Within HSE06 hybrid DFT, Li on Mg's site in MgHgSn2As4 (I-4) is found to have a trap level Et − Ev (0/-) of 0.01 eV and a trap depth Ec − Et (0/-) of 0.44 eV.

Within r²SCAN+rVV10 shifted to the HSE06 gap, KZrCl14 (P1) is found to have a theoretical onset–gap separation (E_onset − E_gap) of 0.01 eV, a photon energy at which the direct absorption coefficient reaches 10 μm⁻¹ of 4.24 eV, an α at 589 nm (direct transitions only) of 1.8 per μm and an ideal solar cell efficiency η (thickness L = 0.5 μm, direct absorption) of 27.1 %.

Within r2SCAN meta-GGA, TiNb2Al2 (P4/mbm, No. 127) is found to have a Ti 3d projected DOS at the Fermi level (states/eV per Ti atom) of 0.99, a Nb 4d projected DOS at the Fermi level (states/eV per Nb atom) of 1.00 and an Al 3p projected DOS at the Fermi level (states/eV per Al atom) of 0.097.

Ti2Cr2GaC3 (P6_3/mmc, No. 194) (j: 0.55, double counting: fixed, bands: pbesol, kelvin: 600) was studied in PBEsol+DMFT at 600 K with J = 0.55 eV and a fixed double counting, paramagnetic, where its PM-state E_gap (DMFT) equals 0.0 eV, its effective mass enhancement from dynamical mean-field theory equals 1.54, its Sommerfeld coefficient γ per formula unit from DMFT equals 19.0 mJ/(mol K²), its maximum persistent local magnetic moment along one axis in the paramagnetic state (DMFT) equals 0.63 Bohr magnetons and its largest instantaneous local magnetic moment along one axis from DMFT equals 1.97 Bohr magnetons.